DFT results

* Ba2Mn(PO4)2 (No. 14): r²SCAN+U total magnetic moment per atom 0.00 μB/atom
* Be3MgS3Se (No. 156): DFT (r2SCAN) hole effective mass (harmonic mean over directions) 0.585 m_e
* CsMnH3 (R-3m): DFT (r2SCAN) V/N 15.7 Å³/atom
* K2PbI4 (Cmmm): r²SCAN+rVV10 electron effective mass 0.67 m_e
* Rb2BaSiSe4 (No. 121): hybrid DFT (HSE06) calculated electronic band gap 2.98 eV
* SrCu2O3 (No. 65), pressurized to 15 GPa: vdW-DF-C09 average DOS within approximately ±0.4 eV of the Fermi level 0.302 states/eV per atom
* SrCaZnAs2 (Cmc21): r²SCAN and r²SCAN+rVV10 (remark: signs depend on the cell's orientation) r23 (electronic contribution) -0.31 pm/V, r13 (electronic contribution) 0.00 pm/V, r33 (electronic contribution) -0.74 pm/V, r42 (electronic contribution) -0.30 pm/V, r51 (electronic contribution) 0.00 pm/V
* chalcopyrite cadmium silicon arsenide: r²SCAN + SOC intrinsic thermopower at 600 K with a scattering rate proportional to the density of states -878 uV/K, intrinsic thermopower at 900 K with a scattering rate proportional to the density of states -583 uV/K
* Ba2CaSb2 (No. 164): hybrid DFT (HSE06) (remark: doubtful: it includes the strain energy of another functional's geometry) formation energy -1.10 eV per atom
* delta-strontium metasilicate, substitutional Lu on the Sr site (Lu_Sr) (site 3 of 3), 1/6 substitution: PBEsol+D3(BJ) (remark: doubtful: it includes the strain energy of another functional's geometry) substitutional energy 2.00 eV
* ordered ScHf0.5Zr0.5 (No. 160): DFT (r2SCAN) total magnetic moment per atom 0.17 μB/atom
* trivanadium heptoxide (V3O7) (No. 15), at a temperature of 600 K: r²SCAN+U upper cut-off frequency enclosing 50% of the integrated spectral thermal conductivity κ(ω) 63 cm-1, upper cut-off frequency enclosing 90% of the integrated spectral thermal conductivity κ(ω) 403 cm-1